Simulation summary

* Ta3W2 (No. 139): r2SCAN nearest neighbours (Ta–W) 2.77 Å
* BaV(PO4)2 (C2/m): r²SCAN+U nearest neighbours (P–O) 1.51 Å, nearest neighbours (V–O) 1.83 Å, nearest neighbours (Ba–O) 2.78 Å
* C12H8MnN10 (P-1): r²SCAN+rVV10 nearest neighbours (C–H) 1.08 Å, nearest neighbours (C–N) 1.17 Å, nearest neighbours (Mn–N) 2.19 Å
* Ca2CeNbO6 (Pc): r²SCAN+U nearest neighbours (Nb–O) 1.97 Å, nearest neighbours (Ca–O) 2.27 Å, nearest neighbours (Ce–O) 2.31 Å
* Ti3Rh2Zn (P-3m1): r2SCAN nearest neighbours (Ti–Rh) 2.57 Å, nearest neighbours (Ti–Zn) 2.71 Å
* BaAuGa2 (No. 63): r2SCAN nearest neighbours (Au–Ga) 2.65 Å, nearest neighbours (Ba–Au) 3.44 Å
* Mn5Fe5Si6 (No. 38): r2SCAN nearest neighbours (Fe–Fe) 2.34 Å, nearest neighbours (Fe–Si) 2.35 Å, nearest neighbours (Mn–Si) 2.40 Å
* ScAl2Sn (I4/mmm): r2SCAN nearest neighbours (Al–Al) 2.87 Å, nearest neighbours (Sc–Sn) 2.87 Å